{"compound": "Cl10 Nb1 P1", "space_group": "P-1, #2", "method": "r2SCAN+rVV10", "ΔE(VB1–VB2) [eV]": 0.00}
{"compound": "K2 Na2 P2 S6", "space_group": "C2/m, #12", "method": "r2SCAN+rVV10", "ΔE(VB1–VB2) [eV]": 0.22}
{"compound": "F4 Mg1 Sr1", "space_group": "Cmcm, #63", "method": "r2SCAN", "ΔE(VB1–VB2) [eV]": 0.00}
{"compound": "Se4 Sn1 Y2", "space_group": "C2/m, #12", "method": "r2SCAN+rVV10", "ΔE(VB1–VB2) [eV]": 1.05}
{"compound": "Bi1 F9 Xe1", "space_group": "P-1, #2", "method": "r2SCAN+rVV10", "ΔE(VB1–VB2) [eV]": 0.01}
{"compound": "FrAuSe2", "space_group": "P4/mbm", "method": "r2SCAN+rVV10", "ΔE(VB1–VB2) [eV]": 0.00}
{"compound": "ilmenite-type LiAsO3", "space_group": "R-3, #148", "method": "r2SCAN", "ΔE(VB1–VB2) [eV]": 0.01}
{"compound": "Ga2 O5 P1", "space_group": "P-1, #2", "method": "r2SCAN", "ΔE(VB1–VB2) [eV]": 0.72}
{"compound": "Bi1 O3 Sr1", "space_group": "C2/m, #12", "method": "r2SCAN", "ΔE(VB1–VB2) [eV]": 1.52}
{"compound": "Ga2 Mo1 O10 Se2", "space_group": "Pnma, #62", "method": "r2SCAN", "ΔE(VB1–VB2) [eV]": 0.00}
{"compound": "Ag1 Cu2 P1 S4", "space_group": "I-42m, #121", "method": "r2SCAN", "ΔE(VB1–VB2) [eV]": 0.01}
{"compound": "AcRh(BO3)2", "space_group": "R-3", "method": "r2SCAN", "ΔE(VB1–VB2) [eV]": 0.10}
{"compound": "Ba1 S4 Sb2", "space_group": "P21/c, #14", "method": "r2SCAN+rVV10", "ΔE(VB1–VB2) [eV]": 0.00}
{"compound": "C16H16Br2O4S2", "space_group": "C2/c", "method": "r2SCAN+rVV10", "ΔE(VB1–VB2) [eV]": 0.00}
{"compound": "C18H14F4I2N4", "space_group": "C2/m, #12", "method": "r2SCAN+rVV10", "ΔE(VB1–VB2) [eV]": 0.06}
{"compound": "NaIn2PaSe4", "space_group": "P2/m", "method": "r2SCAN+rVV10", "ΔE(VB1–VB2) [eV]": 0.90}
{"compound": "Bi1 Br6 Ca1 Rb1", "space_group": "P312, #149", "method": "r2SCAN+rVV10", "ΔE(VB1–VB2) [eV]": 0.28}
{"compound": "Sr3InRhO6", "space_group": "R-3c", "method": "r2SCAN", "ΔE(VB1–VB2) [eV]": 0.00}
{"compound": "Ag4 Cl3 I1", "space_group": "I-42m, #121", "method": "r2SCAN+rVV10", "ΔE(VB1–VB2) [eV]": 0.00}
{"compound": "Hg1 Ra2 Sn1", "space_group": "Fm-3m, #225", "method": "r2SCAN", "ΔE(VB1–VB2) [eV]": 0.51}
{"compound": "Bi2 O5 Te1", "space_group": "P21/c, #14", "method": "r2SCAN", "ΔE(VB1–VB2) [eV]": 0.00}
{"compound": "Cs1 Dy1 Te3 Zn1", "space_group": "Cmcm, #63", "method": "r2SCAN+rVV10", "ΔE(VB1–VB2) [eV]": 0.11}
{"compound": "Bi3 Se6 Y1", "space_group": "P21/m, #11", "method": "r2SCAN+rVV10", "ΔE(VB1–VB2) [eV]": 0.17}
{"compound": "C22H16N2O2", "space_group": "P-1, #2", "method": "r2SCAN+rVV10", "ΔE(VB1–VB2) [eV]": 0.88}
{"compound": "Bi2 Ni4 Sb2 Zr3", "space_group": "I-42m, #121", "method": "r2SCAN", "ΔE(VB1–VB2) [eV]": 0.27}
{"compound": "C4H7ON", "space_group": "P-1, #2", "method": "r2SCAN+rVV10", "ΔE(VB1–VB2) [eV]": 0.02}
{"compound": "B1 H6 N1", "space_group": "Cmc21, #36", "method": "r2SCAN+rVV10", "ΔE(VB1–VB2) [eV]": 0.16}